DFT results

## cubic PbCsCl3, electron carriers
HSE06 + SOC results
maximum S²σ/τ at 300 K: 1.7 ×10¹⁰ W/(m K² s)
maximum S²σ/τ at 600 K: 4.8 ×10¹⁰ W/(m K² s)
maximum S²σ/τ at 900 K: 9.8 ×10¹⁰ W/(m K² s)